Computed values

La8Fe2Co (P-1) by r2SCAN -> magnetic moment 0.0 μB per atom
Ir-Fe compound Ir$_3$Fe (Cmcm, orthorhombic), ε$_{biax}$ = -1% in the (001) plane by PET-OMat-S (machine-learned potential) -> volume 14 Å³ per atom